First-principles data

Crystal  Symmetry  Case  Functional  Remark  Result
monoclinic Sr₂Pt₃O₈  C2/m  electrons as charge carriers  HSE06 + spin-orbit coupling  -  maximum S²σ/τ at 300 K 12 ×10¹⁰ W/(m K² s); maximum S²σ/τ at 600 K 19 ×10¹⁰ W/(m K² s); maximum S²σ/τ at 900 K 20 ×10¹⁰ W/(m K² s)
orthorhombic PdTeS  P2₁2₁2₁  -  r2SCAN meta-GGA  doubtful: it includes the strain energy of another functional's geometry  formation energy per atom -0.3 eV/atom
Co₂AsTe₂  -  nanosheet, double layer, interlayer rotation 180°, Te–Te eclipsed across the interface  HSE06+D3(BJ)  -  calculated energy gap 0.0 eV
cubic NdSb(100)/cubic HfN(100)  -  -  r²SCAN+rVV10  -  work of separation W_sep 1.54 J m-2; shortest film–substrate distance 2.79 Å; V_CPD 1.80 eV
orthorhombic Fr₂Pt₃S₄  Fmmm  -  r²SCAN+rVV10  -  electron band mass 1.10 mₑ
monoclinic BaSr₂CaSe₄  P2/m  T = 600 K  r²SCAN+rVV10  -  phonon thermal conductivity along the a axis 2.3 W m-1 K-1; b-axis lattice thermal conductivity 2.5 W m-1 K-1; lattice thermal conductivity along [001] 2.3 W m-1 K-1
cubic Cs₂CaPuCl₆  Fm3̄m  -  r²SCAN+U  -  nearest-neighbour bond length d(Ca–Cl) 2.70 Å; nearest-neighbour bond length d(Pu–Cl) 2.83 Å; nearest-neighbour bond length d(Cs–Cl) 3.91 Å
orthorhombic CaSnO₃(100)/orthorhombic GdScO₃(100)  -  -  r²SCAN+rVV10  -  work of separation W_sep 3.38 J m-2; shortest film–substrate distance 2.07 Å; interface dipole 0.497 eV
tetragonal La₂TlGe₂  P4/mbm  -  r2SCAN meta-GGA  -  EFG tensor eigenvalue V_zz for La 11.3 ×10²¹ V/m²; asymmetry parameter of the electric field gradient at La 0.38; La quadrupolar coupling magnitude 56.4 MHz; highest nuclear quadrupole resonance frequency of lanthanum 11.9 MHz; EFG tensor eigenvalue V_zz for Tl -21.0 ×10²¹ V/m²; asymmetry parameter of the electric field gradient at Tl 0.00
monoclinic K₂VO₂(PO₄)  P2₁/c  -  r2SCAN meta-GGA  -  mean K on-site force constant 39 N/m; mean V on-site force constant 726 N/m; mean P on-site force constant 1012 N/m; mean O on-site force constant 314 N/m
hexagonal Cs₄RbKBi₂  P6̄m2  -  GGA-PBEsol  -  density of electronic states g(E) within roughly 0.4 eV on either side of the Fermi level 0.730 states/eV per atom
rhombohedral Y₃Sc₂In₂N₇  R3̄m  -  PBE0  -  calculated energy gap 2.4 eV
monoclinic Ba₂Cu₂O₃  C2/m  -  r2SCAN meta-GGA  -  average vibrational frequency of the barium atoms 96 cm^-1; average vibrational frequency of the copper atoms 173 cm^-1; average vibrational frequency of the oxygen atoms 352 cm^-1
monoclinic NiMnCl₄  P2/m  -  r²SCAN+U+rVV10 shifted to the HSE06 gap  -  long-wavelength refractive index 1.86; high-frequency dielectric constant 3.47; index of refraction n for 589 nm light 1.90; long-wavelength birefringence 0.057; double refraction for 589 nm light 0.062; Abbe coefficient 35
orthorhombic AlInN₂(100) [wurtzite (11-20)] covered by cubic CsAu(110)  -  -  r²SCAN+rVV10 with HSE06 band edges  -  ΔE_v (CsAu relative to AlInN₂) 0.659 eV; ΔE_c (CsAu relative to AlInN₂) -0.786 eV
orthorhombic Sr₃In₉Sn₂  Immm  -  r2SCAN meta-GGA  -  EFG tensor eigenvalue V_zz for Sn -9.51 ×10²¹ V/m²; asymmetry parameter of the electric field gradient at Sn 0.46